Simulation summary

CrMo3 [Fm-3m], at 5 GPa
functional: r²SCAN
a-axis length: 6.126 Å
calculated density: 9.819 g/cc
avg. NN distance r_NN: 2.653 Å
⟨d_NN⟩ (Cr site, 8-fold coordination): 2.653 Å